Computed values

- TlFe2Br8 in C2/m: r²SCAN+U+rVV10 energy above hull 71 meV/atom, density 4.44 g/cm³, formation energy with spin-orbit coupling -0.594 eV/atom
- monolayer arsenene on VS2: r²SCAN+rVV10 unrelaxed work of separation 0.290 J/m², spacing 3.268 Å, work function of the contact 5.675 eV, change of vacuum level on adding the sheet -0.528 eV
- Zn6S5Se in P31m: DFT-HSE06 computed band gap 3.2 eV
- NbIn in I4/mmm: DFT-r2SCAN states at the Fermi level per eV per atom of its element (Nb 4d) 1.18, states at the Fermi level per eV per atom of its element (In 5s) 0.022, states at the Fermi level per eV per atom of its element (In 5p) 0.20
- Gd2Rh5B4 in Fmmm: DFT-r2SCAN site moments (Gd) 7.12 μB
- Ti5Au2Si2 in Cmce: DFT-r2SCAN volume 16 Å³/atom
- CsCrV2O7 in P2/c, 600 K: r²SCAN+U lattice thermal conductivity 2.0 W/(m K), isotopically pure lattice thermal conductivity 2.0 W/(m K), lattice thermal conductivity in 100 nm grains 1.8 W/(m K), lattice thermal diffusivity 0.72 mm²/s, isochoric heat capacity 2.83 MJ/(m³ K), heat capacity weighted anharmonic linewidth percent of frequency 3.5
- SrCuSb in P6_3/mmc, conduction-band electrons: r²SCAN with spin–orbit coupling (remark: The undoped crystal's own electrons and holes change the coefficient by 10 μV/K or more up to 10²⁰ per cm³ at 300 K, up to 10²⁰ at 600 K and up to 10²¹ at 900 K, and the second set's often at heavier doping and lower temperature too. Those values, of which some even have their sign reversed, hang on the overlap, and on giving electrons and holes the same relaxation time. r2SCAN can close a real gap. HSE06 gives these bands a gap of 0.23 eV) highest power factor over relaxation time (300 K) 26 ×10¹⁰ W/(m K² s), highest power factor over relaxation time (600 K) 71 ×10¹⁰ W/(m K² s), highest power factor over relaxation time (900 K) 99 ×10¹⁰ W/(m K² s)
- CoAl2 in P4/mmm: DFT-r2SCAN (remark: metallic, and in good metals electrons carry most of the heat) bulk over shear modulus 1.64, longitudinal sound speed 7.56 km/s, transverse sound speed 4.38 km/s, mean sound speed 4.87 km/s, Debye temperature 592 K, minimum lattice thermal conductivity 1.5 W/(m K)
- Mg2Sb3As in C2: SevenNet-0 (machine-learned potential) energy of formation -0.2 eV/atom
- PdSnSeS2 in C2/m: r²SCAN+rVV10 lowest optical phonon at the zone centre (negative if imaginary) 29.58 cm⁻¹
- epsilon-W2C, 600 K: DFT-r2SCAN (remark: metallic, and in good metals electrons carry most of the heat; by r2SCAN, their part is 16 W/(m K) at 300 K; the lattice part leaves out scattering by electrons, so may be too high) lattice thermal conductivity (a) 6.4 W/(m K), lattice thermal conductivity (b) 6.4 W/(m K), lattice thermal conductivity (c) 5.7 W/(m K)
- Cu3Ag in C2/m: DFT-r2SCAN permittivity at 633 nm (ε1) -11, permittivity at 633 nm (ε2) 6.6
- NiAu4In in P4/mmm, on the lattice of NiAu4Ag: DFT-r2SCAN density of states within about 0.2 eV of the Fermi level 0.444 states/eV per atom
- BeAlH5 in P21: r²SCAN shifted to the HSE06 gap refractive index at 589 nm (at 16° from c) 1.82, refractive index at 589 nm (at 13° from a) 1.84, refractive index at 589 nm (along b) 1.87
- La2ZnTi2O8 in P-4m2: DFT-r2SCAN vibrational free energy (50 K) 62 meV/atom, vibrational free energy (100 K) 60 meV/atom, vibrational free energy (200 K) 50 meV/atom, vibrational free energy (298 K) 33 meV/atom, vibrational free energy (600 K) -58 meV/atom, vibrational free energy (1000 K) -235 meV/atom
- monolayer Sb2Te3 on AuIn2(111): r²SCAN+rVV10 unrelaxed work of separation 0.480 J/m², spacing 2.757 Å, work function of the contact 4.133 eV, change of vacuum level on adding the sheet 0.144 eV
- Cu2O in Pn-3m, Cl(O)–Cl(O): DFT-r2SCAN binding energy (positive if they attract) (Cl_O(+1) + Cl_O(+1) → Cl_O–Cl_O(+2)) 0.42 eV
- Ca2NiAl4Sn2 in I4/mmm: DFT-r2SCAN field gradient Vzz (Ca) 1.14 ×10²¹ V/m², field gradient's asymmetry (Ca) 0.00, quadrupole coupling size (Ca) 1.12 MHz, highest NQR line (Ca) 0.240 MHz, field gradient Vzz (Ni) -1.50 ×10²¹ V/m², field gradient's asymmetry (Ni) 0.00
- Mg6TiO8 in Fm-3m: DFT-r2SCAN band edge's slope at 300 K (conduction edge at a fixed lattice) -0.30 meV/K, band edge's zero point shift (conduction edge at a fixed lattice) -473 meV, band edge's shift at 300 K (conduction edge at a fixed lattice) -501 meV
- LiTlNpCl5 in C2/c: r²SCAN+rVV10 shifted to the HSE06 gap refractive index at 589 nm (at 13° from c) 1.73, refractive index at 589 nm (at 33° from a) 1.79, refractive index at 589 nm (along b) 1.80
- Y4CoBi in C2/c: DFT-r2SCAN volume 28 Å³/atom
- BaPt2S3 in P4_12_12, point defect S(i), defect formation energy minimized over growth conditions: r²SCAN with HSE06 band edges (remark: further charges may be stable) formation energy with Fermi level in mid gap 1.25 eV
- Rb2LiRhBr6 in P-3m1: r²SCAN+rVV10 quadrupole coupling size (Li) 0.021 MHz, highest NQR line (Li) 0.011 MHz, field gradient Vzz (Rh) 0.51 ×10²¹ V/m², field gradient's asymmetry (Rh) 0.00, field gradient Vzz (Br) 38.0 ×10²¹ V/m², field gradient's asymmetry (Br) 0.10
- cubic TiW(100) [bcc (100)]/cubic SrO(100) interface: r²SCAN+rVV10 shortest distance across 2.02 Å, interface dipole 3.28 eV
- Ti4PdSi in P4/mcc: DFT-r2SCAN volume 16 Å³/atom
- Cs5Ce2F12 in C2/m: r²SCAN+U spin polarisation of current 100 %
- AgMg2InTe4 in I-42m: DFT-r2SCAN rms displacement along one axis (Te, 0 K) 4.4 pm, rms displacement along one axis (Te, 300 K) 13.0 pm
- Sc2Cu2Ga in Immm: DFT-r2SCAN unscreened plasma energy of free electrons 4.09 eV, least unscreened plasma energy over polarisations 3.74 eV, lowest plasmon 13.78 eV, plasmonic quality −ε1/ε2 at 633 nm 0.64, sunlight absorbed by an opaque piece 39 %, daylight through a 10 nm film 38 %
- Rb2Pb2BiSb in P3m1, Sb-121 Moessbauer spectrometry: r²SCAN+rVV10 isomer shift against InSb (Sb) -0.47 mm/s, quadrupole coupling (Sb) 6.63 mm/s, field gradient Vzz (Sb) -15.1 ×10²¹ V/m², field gradient's asymmetry (Sb) 0.00
- CaCo2Ga5 in Immm: DFT-r2SCAN volume 16 Å³/atom
- SeS in P1, 300 K: r²SCAN+rVV10 median speed (heat carriers along the best direction) 1.9 km/s, median lifetime (heat carriers along the best direction) 4.4 ps